DFT results

Ni7Pb (Fm-3m)
functional: GAM
net magnetic moment μ: 0.37 μ_B/atom

ordered Mg<sub>0.5</sub>Hg<sub>0.5</sub>S (P3m1, #156), Hg self-interstitial (Hg<sub>i</sub>), optimal growth conditions for forming the defect
functional: r2SCAN with HSE06 band edges
remark: further charges may be stable
defect formation energy ΔH<sub>D</sub>,q (q = +2, E<sub>F</sub> = E<sub>V</sub>): -0.68 eV
defect formation energy ΔH<sub>D</sub>,q (q = 0, E<sub>F</sub> = E<sub>V</sub>): 2.15 eV

CuPSe<sub>2</sub>Y<sub>4</sub> (P2/m, #10)
functional: r2SCAN
average imaginary part of the interband relative permittivity (800–2500 nm): 22

Be<sub>3</sub>Se<sub>4</sub>Zn (I-42m, #121), temperature: 300
functional: r2SCAN
lattice thermal conductivity κ<sub>L</sub> in the c direction at 300 K from the phonon BTE with the r2SCAN functional: 25.26 W/m·K

Cu<sub>2</sub>MnO<sub>7</sub>Sr<sub>2</sub>Y (Ima2, #46)
functional: r2SCAN+U
effective mass of electrons along the crystallographic b axis: 0.69 m_0
electron effective mass along the c axis: 0.69 m_0
electron effective mass along the a axis: 12 m_0

CsSeTeTl<sub>2</sub> (P2<sub>1</sub>/m, #11)
functional: r2SCAN+rVV10
λ at the reflectance dip: 530 nm
reflectivity at the dip: 25 %

HHfISe (R3m, #160)
functional: r2SCAN+rVV10
electric field gradient V<sub>zz</sub> at Hf: 3.57 ×10²¹ V/m²
EFG asymmetry parameter η at the Hf site: 0.00
modulus of the hafnium nuclear quadrupole coupling e²Qq/h: 291 MHz
highest Hf NQR frequency: 62.4 MHz
electric field gradient V<sub>zz</sub> at H: -0.54 ×10²¹ V/m²
EFG asymmetry parameter η at the H site: 0.00

RbSe<sub>2</sub>Y (P6<sub>3</sub>/mmc, #194)
functional: r2SCAN + SOC
energy separation of the spin-split valence bands: 0.00 meV
spin-splitting coefficient α<sub>VB</sub>: 0.00 eV Å
spin-splitting energy ΔE (CB): 0.00 meV
linear spin-splitting coefficient of the conduction band: 0.00 eV Å

Ba3U2NpO9 (P-3m1)
functional: r2SCAN+U
Np 6d PDOS per atom integrated over occupied states: 1.5
band center ε_6d − E<sub>VBM</sub> of occupied Np states: -5.74 eV
Np 5f PDOS per atom integrated over occupied states: 3.8
band center ε_5f − E<sub>VBM</sub> of occupied Np states: -2.43 eV
O 2p PDOS per atom integrated over occupied states: 4.8
band center ε_2p − E<sub>VBM</sub> of occupied O states: -4.90 eV

LiSc3Pa3S8 (R-3m)
functional: r2SCAN
Sc 3d projected DOS at the Fermi level (states/eV per Sc atom): 0.38
Pa 6d projected DOS at the Fermi level (states/eV per Pa atom): 0.17
Pa 5f projected DOS at the Fermi level (states/eV per Pa atom): 0.51
S 3p projected DOS at the Fermi level (states/eV per S atom): 0.015

In<sub>2</sub>MnO<sub>6</sub>Zn (R3, #146)
functional: HSE06
highest Mn on-site moment magnitude within atom-centered spheres: 2.69 μB

VMo3Cu4Al4 (I4mm), at 16 GPa
functional: r2SCAN
remark: without LO-TO splitting
ω<sub>max</sub>(Γ): 361 cm⁻¹

Na2PmYF8 (I-4m2)
functional: r2SCAN
ab-plane hole mass: 4.5 m_0
hole mass parallel to the c-axis: 2.1 m_0

half-Heusler BiLiMg (F-43m, #216)
functional: r2SCAN+rVV10
square root of the per-axis mean-square displacement (MSD) of Li at 0 K: 0.099 Å
square root of the per-axis mean-square displacement (MSD) of Mg at 0 K: 0.063 Å
square root of the per-axis mean-square displacement (MSD) of Bi at 0 K: 0.037 Å

Ge<sub>3</sub>O<sub>9</sub>Rb<sub>2</sub>Sn (P6<sub>3</sub>/m, #176)
functional: r2SCAN
electric field gradient V<sub>zz</sub> at Rb: 7.46 ×10²¹ V/m²
EFG asymmetry parameter η at the Rb site: 0.00
modulus of the rubidium nuclear quadrupole coupling e²Qq/h: 24.1 MHz
highest Rb NQR frequency: 12.0 MHz
electric field gradient V<sub>zz</sub> at Sn: -1.99 ×10²¹ V/m²
EFG asymmetry parameter η at the Sn site: 0.00

Tm5Ru2 (C2/c)
functional: r2SCAN
ρλ product along the least favorable axis: 43.6 ×10⁻¹⁶ Ω m²